Calculated properties

HSE06 run on ScNb0.9Ta0.1O4 [P2/c], random alloy finished: band gap to the lowest conduction band at (0.5, 0, 0) on the Brillouin zone boundary = 5.57 eV
HSE06 run on In4.5Ga2.5Te10 [R32], random alloy finished: separation between the VBM and the conduction-band edge close to wave vector (0, 0.6, 0.48) = 1.77 eV, bandgap to the zone-center conduction band edge = 1.83 eV
HSE06 run on TexSe1−xO3 (x = 0.75) [No. 167], configurationally random alloy finished: separation between the VBM and the conduction-band edge close to wave vector (0.11, 0, 0.22) = 2.76 eV
HSE06 run on In0.9Sc0.1TaO4 [P2/c], random alloy finished: separation between the VBM and the conduction-band edge close to wave vector (0.12, 0, −0.36) = 5.55 eV, band gap to the lowest conduction band at (0, 0.5, 0) on the Brillouin zone boundary = 5.61 eV, separation between the VBM and the conduction-band edge close to wave vector (0.27, 0.5, −0.36) = 5.62 eV, bandgap to the zone-center conduction band edge = 5.71 eV, separation between the VBM and the conduction-band edge close to wave vector (0.36, 0, 0.39) = 5.74 eV, separation between the VBM and the conduction-band edge close to wave vector (0.05, 0.5, −0.34) = 5.78 eV